Computed values

TiTaRuAl3 [Amm2] was studied in HSE06, where its formation energy equals -0.43 eV/atom.